Calculated properties

We ran r²SCAN+U + spin-orbit coupling on electron transport in 2H-strontium nickelate and found that its 300 K Seebeck coefficient when doped to 1e+18 carriers per cubic centimeter is -703 μV/K, its 300 K Seebeck coefficient when doped to 1e+19 carriers per cubic centimeter is -504 μV/K, its 300 K Seebeck coefficient when doped to 1e+20 carriers per cubic centimeter is -308 μV/K and its 300 K Seebeck coefficient when doped to 1e+21 carriers per cubic centimeter is -129 μV/K.

When Cs2TlMg2F7 in I4/mmm is calculated with HSE, the computed smallest valence-to-conduction band separation at the same k-point is 6.05 eV, the computed band gap including spin-orbit coupling is 5.75 eV and the computed E_g^dir (with SOC) is 5.75 eV.

When holes in calcium titanate (CaTiO3) in Imma is calculated with r²SCAN + spin-orbit coupling, the 600 K Seebeck coefficient when doped to 1e+18 carriers per cubic centimeter is 746 μV/K, the 600 K Seebeck coefficient when doped to 1e+19 carriers per cubic centimeter is 548 μV/K, the 600 K Seebeck coefficient when doped to 1e+20 carriers per cubic centimeter is 352 μV/K and the 600 K Seebeck coefficient when doped to 1e+21 carriers per cubic centimeter is 175 μV/K.

When Mg3TiZn8 in P3m1 is calculated with r²SCAN, the electronic DOS at the Fermi energy is 0.35 per eV per atom.